DFT results

Compound  Space group  Method  Calculated band gap [eV]
PbCd₄S₃Se₂  C2/m  EV93  0.71